compound & space group & functional & least pitch of two waveguides at 633 nm [nm] \\
\hline
Sr$_{2}$YTaO$_{6}$ & P2$_{1}$/c & MPB, on r2SCAN with the gap of HSE06 & 1177 \\